Ga₄SnSb₂Te (space group Cm, No. 8) / PET-MAD-S 1.6 (machine-learned potential) / cell volume V 1430 Å³ / number of formula units Z 6
Cs3Au2I (space group Immm) / GGA-PBEsol / cell volume V (12 atoms) 586.8 Å³ / volume per atom 48.90 Å³
FeRhSbO₆ (space group P4₂nm, No. 102) / r2SCAN+U / cell volume V 196.2 Å³ / number of formula units Z 2
LiAlSn₂As₄ (space group Pc, No. 7) / r²SCAN / cell volume V (16 atoms) 410.9 Å³ / volume per atom 25.68 Å³